| crystal | symmetry | system | theory | calculated bandgap [eV] | experimental value |
|---|---|---|---|---|---|
| Mg₃Sn₄GeO₈ | Pm | under 1.5 GPa | DFT (LDA) | 0.5 | - |
| Hf2CoRhSb2 | Pm | - | hybrid DFT (HSE06) | 1.1 | - |
| MgV₂O₄ | P1̄ | - | hybrid DFT (HSE06) | 2.5 | - |
| K2CdGeBr6 | R3 | - | hybrid DFT (HSE06) | 2.5 | - |
| NiPo | P63/mmc | - | v2-sregTM | 0.0 | - |
| AlSb | F-43m | -2% biaxial strain in the (111) plane | GLLB-SC | 1.8 | unstrained AlSb (sphalerite, F-43m): band gap = 1.6 eV (298 K) |
| CrPd6Zn | P4/mmm | - | DFT (r2SCAN) | 0.0 | - |
| ordered WS₁.₅Se₀.₅ | Cm | - | HSE06@PBE | 1.4 | - |
| ordered CuScS₀.₅Te₁.₅ | C2 | +1.5% (100) biaxial strain, out-of-plane dimension fixed | optPBE-vdW | 0.0 | - |
| Cu₂CdSiS₂Te₂ | Fmm2 | - | hybrid DFT (HSE06) | 1.2 | - |
| CaLaZn | I4mm | - | WC | 0.0 | - |
| KCe2Br6 | C2/m | - | hybrid DFT (HSE06) | 0.7 | - |
| TaBS | P3̄m1 | - | hybrid DFT (HSE06) | 0.0 | - |
| FeCo₂B | Pnma | (010) facet, 9.8 Å thick layer | DFT-PBEsol | 0.0 | - |
| AgAu₈Ga₂ | C2/m | - | DFT (r2SCAN) | 0.0 | - |
| Ba₁₀NiTi₈NbO₃₀ | I4/mmm | - | hybrid DFT (HSE06) | 0.0 | - |